DFT results

In<sub>2</sub>Te<sub>2</sub>S in No. 44, T = 300 K by r2SCAN+rVV10 => median heat-carrier speed in the least thermally conductive direction 0.93 km/s, τ<sub>median</sub> of heat carriers along the axis of smallest κ 23 ps
chalcopyrite AgGaS2 in I-42d, interstitial S by DD-RSH-CAM => (+1/0) CTL above the VBM 0.69 eV, (+1/0) CTL below the CBM 2.14 eV
Mg<sub>3</sub>HfPt<sub>12</sub> in No. 123 by r2SCAN => hafnium electric field gradient (EFG) asymmetry parameter 0.00
BeZnGe<sub>2</sub>As<sub>4</sub> in No. 121, T = 300 K by r2SCAN => phonon thermal conductivity 29 W/mK, κ<sub>lat</sub> without phonon-isotope scattering 30 W/mK, phonon thermal conductivity for a grain size of 100 nm 10 W/mK, lattice contribution to the thermal diffusivity 16 mm²/s, ρc_v 1.76 MJ/(m³ K), mode-heat-capacity-weighted average anharmonic linewidth as a percentage of frequency 0.39
GeAsSe in C2/m, at 600 K by r2SCAN+rVV10 => third-order anharmonic force in classically sampled thermal configurations as a percent of the harmonic force 23, Γ<sub>4ph</sub> as a percentage of Γ<sub>total</sub> for heat-carrying phonons 24, wave-like tunneling share of κ<sub>L</sub> in percent 2
Zr<sub>2</sub>VAl<sub>3</sub> in No. 166, uniaxial strain ∥ [0001]: +2.4% by PBEsol => lowest zone-center optical phonon frequency (negative if imaginary) 131.6 cm^-1
ordered ZnSe<sub>0.25</sub>Te<sub>0.5</sub>S<sub>0.25</sub> in No. 8, +1.6% axial strain along [001] at fixed cross-section by GLLB-SC => computed lowest direct bandgap 1.497 eV
Y<sub>3</sub>PdAg<sub>2</sub> in No. 164 by LAK => electronic density of states near the Fermi level (within about 0.2 eV) 0.626 states/eV per atom